Calculated properties

Calculations on CuAlBr3Cl [P1] with r2SCAN+rVV10 yield an electric field gradient (EFG) Vzz at copper nuclei of -0.56 ×10²¹ V/m², an asymmetry parameter of the electric field gradient at Cu of 0.62, a Cu quadrupolar coupling constant CQ (absolute value) of 2.96 MHz, a highest-frequency Cu NQR line of 1.57 MHz, an electric field gradient (EFG) Vzz at aluminum nuclei of -0.28 ×10²¹ V/m² and an asymmetry parameter of the electric field gradient at Al of 0.63. Calculations on La2IrPt3Ge4 [P-4m2] with r²SCAN yield an unsigned on-site spin magnetic moment (Ir, w/ SOC) of 0.12 μB and a total spin moment (SOC included) of 0.24 μB per formula unit. Calculations on BeCdZn2Te4 [R3m] with r²SCAN yield an electron band mass of 0.13 m0. Calculations on Tl3Sc3USe8 [R-3m] with r2SCAN+rVV10 yield a mean energy of the filled uranium 5f states measured from the valence band edge of -0.70 eV, a 4p orbital population per Se atom (occupied states) of 4.6 and a mean energy of the filled selenium 4p states measured from the valence band edge of -2.68 eV. With r²SCAN, we obtain for LaPd2Cd [R-3m] a (ρλ)_ab of 11.79 10⁻¹⁶ Ω m² and a c-axis resistivity–mean free path product of 26.38 10⁻¹⁶ Ω m². With r²SCAN, we obtain for YSc3C2Te2 [P3m1] an electric field gradient (EFG) Vzz at yttrium nuclei of 1.76 ×10²¹ V/m² and an asymmetry parameter of the electric field gradient at Y of 0.00. With r²SCAN, we obtain for Sr2Ag2Zn3 [C2/m] a formation enthalpy of -0.2 eV per atom. With HSE06, we obtain for Co8Ga [I4/mmm] a net magnetization of 1.6 μ_B/atom. With r2SCAN+rVV10, we obtain for cubic CaTe(100) on tetragonal AgInSe2(101) a work of separation (WoS) of 0.381 J/m², a shortest nearest-neighbor distance across the interface of 2.72 Å and a potential step due to the interface dipole of -0.998 eV. Calculations on TaMoSe2S2 [P-6m2] with r2SCAN+rVV10 yield a free-carrier plasma frequency of 1.89 eV, an RMS Fermi velocity of 2.74 ×10⁵ m/s, a ρ0 × λ of 40.8 ×10⁻¹⁶ Ω m², a smallest intraband plasma frequency of 0.92 eV, a largest principal plasma frequency of 2.23 eV and a ρλ product along the best axis of 29.4 ×10⁻¹⁶ Ω m². Calculations on a sulfur substitutional on oxygen in C12H10Dy2O16 [P-1] (site 2i at 0.19 0.44 0.43) with r2SCAN+rVV10 with HSE06 band edges (remark: 4f levels left out) yield an Ec − ε(+2/+1) of 4.54 eV, an ε(+1/0) − Ev of 1.04 eV, an Ec − ε(+1/0) of 3.67 eV and an ε(0/-1) − Ev of 4.12 eV. With r²SCAN, we obtain for MnPt6In [P4/mmm] a 450 nm reflectance of 65 %, a 550 nm reflectance of 59 %, a 633 nm reflectance of 59 % and a 650 nm reflectance of 59 %. With PBEsol, we obtain for VMo2 [Cmcm] an average volume per atom of 15 A^3/atom. With r2SCAN+rVV10, we obtain for amorphous Si5C45H50 (mass density 1.920 g cm⁻³) (remark: a learned potential made the glass) a Young's modulus of elasticity of 117 GPa, a bond length (mean) of 1.603 Å, an energy of formation ΔEf of 0.0992 eV per atom and a mean normal stress (positive in compression) of 12 GPa. Calculations on EuYbH2Br2 [P4mm] with r²SCAN yield an E_above_hull of 17 meV per atom, an energy of cohesion of 3.43 eV per atom, a ρ_calc of 6.67 g/cm3 and a formation energy with SOC of -1.484 eV per atom. With HSE06, we obtain for a neutral oxygen vacancy (next to 2 Zn) in Sr2ZnO3 [Immm] (30-atom cell) an avg. 1NN radial relaxation around the defect (+ outward, − inward) of -0.100 Å and a largest displacement of a host atom of 0.104 Å. With r2SCAN+U, we obtain for VO [P-6m2] a maximum on-site magnetic moment of 1.93 μB, a saturation magnetisation μ_0M_s of 0.00 T and an energy by which FM order is favored over the best competing order of -563 meV per magnetic atom. With r²SCAN, we obtain for Sr2CuAg3 [Fmmm] an orbital-resolved DOS at EF for Sr 4d (eV⁻¹ per Sr atom) of 0.42, an orbital-resolved DOS at EF for Cu 3d (eV⁻¹ per Cu atom) of 0.051 and an orbital-resolved DOS at EF for Ag 4d (eV⁻¹ per Ag atom) of 0.026. Calculations on Hf4Mo2C3As3 [C2/c] with r²SCAN yield an average volume per atom of 15 A^3/atom. With rev-vdW-DF2, we obtain for a neutral Si vacancy in Y8Si3Te3Se [R-3m] (30-atom cell) a N(E) within ~0.4 eV of EF of 0.482 states/eV per atom. With r2SCAN+rVV10, we obtain for Im-3 IrP3(110) on Fd-3m La2Zr2O7(110) a work of separation (WoS) of 1.02 J/m², a shortest nearest-neighbor distance across the interface of 2.05 Å and a potential step due to the interface dipole of 1.08 eV. With r²SCAN, we obtain for HoRhIn5 [P4/mmm] a single-crystal elastic constant C11 of 141 GPa, a single-crystal elastic constant C12 of 41.9 GPa, a single-crystal elastic constant C13 of 56.4 GPa, a single-crystal elastic constant C33 of 135 GPa, a single-crystal elastic constant C44 of 37.3 GPa and a single-crystal elastic constant C66 of 33.4 GPa. With r²SCAN, we obtain for ZrNbAg [P4/nmm] an absorptive part of the interband relative permittivity at 3 eV of 17 and an absorptive part of the interband relative permittivity at 5 eV of 12. With r²SCAN, we obtain for Pt6In2H [Fm-3m] a 1s orbital population per H atom (occupied states) of 1.1 and an occupied H 1s band centre relative to EF of -8.19 eV.